According to r2SCAN, AlSiCN (Pmn2_1) has an average volume per atom of 10.4 Å³/atom.